r²SCAN run on arsenopyrite iron arsenic sulfide finished: mean electron effective mass = 3.00 electron masses
r²SCAN+rVV10 run on C6H10Cl4N4Pt (P-1, no. 2) finished: mean electron effective mass = 2.58 electron masses
r²SCAN run on ordered Hg0.125Cd0.375Zn0.5Te (R3m, no. 160), shear strain of +1.2% between the [0001] and [1-100] directions finished: mean electron effective mass = 0.08 electron masses
r²SCAN run on beta-tridymite silica (P63/mmc, no. 194) finished: mean electron effective mass = 0.61 electron masses [measured: SiO2 (amorphous): electron mass 0.5 m_e (film, tunnelling effective mass, thermally grown thin oxide, Fowler-Nordheim tunnelling)]
r²SCAN run on Sc2S2Te (Immm), +3% biaxial strain in the (001) plane finished: mean electron effective mass = 0.73 electron masses
r²SCAN run on CaGa4O7 (C2/c) finished: mean electron effective mass = 0.38 electron masses
r²SCAN+rVV10 run on Rb2PbZrSe4 (P2/m, no. 10) finished: mean electron effective mass = 0.70 electron masses
r²SCAN+rVV10 run on (H3O)2H2P2O6 (Pccn, no. 56) finished: mean electron effective mass = 1.20 electron masses
r²SCAN+U run on CoSO4 (cobalt sulfate) (I-4, no. 82) finished: mean electron effective mass = 22.00 electron masses
LDA run on α-krypton difluoride, 1 GPa finished: mean electron effective mass = 0.80 electron masses
AK13 run on ordered Cd0.75Mg0.125Zn0.125S0.75Se0.25 (Fmm2, no. 42), (010) in-plane biaxial strain of +1.2% finished: mean electron effective mass = 0.29 electron masses
r²SCAN run on LiGdPtSn (F-43m, no. 216) finished: mean electron effective mass = 0.90 electron masses
r²SCAN+rVV10 run on Mg2CdZnSe4 (I-42m) finished: mean electron effective mass = 0.18 electron masses
r²SCAN run on Sm2TbYN4 (P2/m) finished: mean electron effective mass = 0.17 electron masses
r²SCAN+rVV10 run on C12H17N3O7 (P-1) finished: mean electron effective mass = 5.00 electron masses
r²SCAN run on ordered Ba0.5Sr0.5MgO4 (C2, no. 5), m/n superlattice, m = 2, n = 2 finished: mean electron effective mass = 1.58 electron masses
AM05 run on SnSiO4 (Cmmm) finished: mean electron effective mass = 0.25 electron masses
r²SCAN run on Ag3PS4 (silver thiophosphate) (Pmn21, no. 31) finished: mean electron effective mass = 0.26 electron masses
r²SCAN+rVV10 run on C6H10N2Na2O10S2Zn (P21/c) finished: mean electron effective mass = 1.50 electron masses
r²SCAN+rVV10 run on PdC10N2H8Cl4 (P-1, no. 2) finished: mean electron effective mass = 10.00 electron masses
r²SCAN+U run on GeVMoO6 (Pc) finished: mean electron effective mass = 3.80 electron masses
r²SCAN+rVV10 run on Rb2CdGeBr6 (R-3, no. 148) finished: mean electron effective mass = 0.31 electron masses
r²SCAN run on PbGaNbO5 (C2/c, no. 15) finished: mean electron effective mass = 1.50 electron masses
r²SCAN run on Na5Li3Ti5O14 (P1, no. 1) finished: mean electron effective mass = 6.60 electron masses
HSE06 run on HgBe7S5Se3 (P3m1) finished: mean electron effective mass = 0.90 electron masses
PBEsol+D3 run on ordered Mg0.5Hg0.5GeP2 (I-4, no. 82), -2.4% uniaxial strain parallel to [001] (remark: doubtful) finished: mean electron effective mass = 0.15 electron masses
r²SCAN run on NpO3 (neptunium trioxide) (I4/mcm, no. 140) finished: mean electron effective mass = 2.00 electron masses
r²SCAN+rVV10 run on C19H16BrOP (P21) finished: mean electron effective mass = 8.60 electron masses
r²SCAN+rVV10 run on MgTe (magnesium telluride) (R-3m, no. 166) finished: mean electron effective mass = 0.47 electron masses
r²SCAN+rVV10 run on C12H12F6N4Si (P-1) finished: mean electron effective mass = 2.70 electron masses
SCAN+rVV10 run on Cs2GeClBr3 (Immm, no. 71), (001) in-plane biaxial strain of -1% finished: mean electron effective mass = 0.16 electron masses
r²SCAN+D3(BJ) run on K2Rb2SeSO6 (P3m1, no. 156) finished: mean electron effective mass = 2.19 electron masses